Crystal & Symmetry & Method & Remark & B/G ratio & Longitudinal speed of sound [km s⁻¹] & Speed of sound (transverse waves) [km s⁻¹] & Average speed of sound [km s⁻¹] & Θ$_D$ [K] & Lower limit of lattice thermal conductivity [W/m-K] \\
\hline
monoclinic MoYCa$_2$O$_6$ & P2$_1$/c & r²SCAN+U & - & 2.04 & 7.31 & 3.98 & 4.44 & 563 & 1.5 \\
monoclinic Ir$_2$Ni$_3$Fe$_2$ & C2/m & DFT-r2SCAN & metallic, and in good metals electrons carry most of the heat & 2.36 & 5.30 & 2.76 & 3.09 & 400 & 1.1 \\
triclinic C$_{14}$H$_{18}$N$_4$O$_{12}$Zn & P$\bar{1}$ & r²SCAN+rVV10 & - & 2.33 & 4.05 & 2.12 & 2.37 & 340 & 1.1 \\
SrZrCu4Al2 & P-6m2 & DFT-r2SCAN & metallic, and in good metals electrons carry most of the heat & 1.78 & 4.86 & 2.75 & 3.06 & 349 & 0.84 \\